DFT results

Task: estimate the r2SCAN0 result for Sr16WSi7O32 [P1].
Answer: volume of the unit cell 790.7 Å³ and number of formula units Z 1

Task: estimate the r2SCAN+rVV10 result for HgInSbTe [R3m].
Answer: volume of the unit cell (hexagonal axes, Z = 3) 423.5 Å³ and volume per atom 35.29 Å³